Calculated properties

Q: What does r²SCAN+SOC give for TiHfSi (P4/nmm)?
A: The unit cell volume is 102.5 Å³ and the number of atoms in the cell is 6.

Q: What does r²SCAN+D3(BJ) give for tin ditelluride (P-3m1)?
A: The unit cell volume (Z = 1) is 92.07 Å³ and the volume per atom is 30.69 Å³.

Q: What does r²SCANh give for Be₄BaO₅ (C2)?
A: The unit cell volume is 600.6 Å³ and the number of atoms in the cell is 60.

Q: What does r²SCAN+rVV10 give for Cs2FeAuCl6 (I4/mmm)?
A: The unit cell volume is 541.4 Å³ and the number of atoms in the cell is 20.

Q: What does SOGGA give for Zn₄Rh₂GeSi (P-6m2)?
A: The unit cell volume is 115.8 Å³ and the number of atoms in the cell is 8.

Task: estimate the DFT-r2SCAN result for Cu6TaNbS8 (P-4m2).
Answer: unit cell volume 330.7 Å³ and number of formula units Z 1

Task: estimate the r²SCAN-L result for CuAl₂ (I4/mmm).
Answer: unit cell volume 85.11 Å³ and number of formula units Z 2

Q: What does r²SCAN+rVV10 give for SnLiSe₂ (Cm)?
A: The unit cell volume is 413.9 Å³ and the number of formula units Z is 4.

Q: What does DFT-r2SCAN give for SnZnLi₂Te₄ (I-42m)?
A: The unit cell volume (Z = 2) is 499.2 Å³ and the volume per atom is 31.20 Å³.

Task: estimate the DFT-r2SCAN result for Al₄NiTbGe₂ (R-3m).
Answer: unit cell volume (hexagonal axes, Z = 3) 442.6 Å³

Task: estimate the DFT-r2SCAN result for ZrGd₂PbO₇ (Imma).
Answer: unit cell volume (Z = 4) 606.3 Å³

Q: What does AM05 give for Cu₃Pt (Pmm2)?
A: The unit cell volume (Z = 1) is 49.41 Å³.

Q: What does SevenNet-0 (machine-learned potential) give for TaSrO₃ (I4/mcm)?
A: The unit cell volume (20 atoms) is 269.2 Å³.

Q: What does rev-vdW-DF2 give for P₈O₉ (R-3m)?
A: The unit cell volume (hexagonal axes, Z = 3) is 650.4 Å³.

Q: What does revPBE+D3(BJ) give for GeC₃ (P-6m2)?
A: The unit cell volume is 49.08 Å³ and the number of atoms in the cell is 4.

Q: What does r²SCAN+U give for CuNOF4 (Cc)?
A: The unit cell volume (28 atoms) is 330.4 Å³.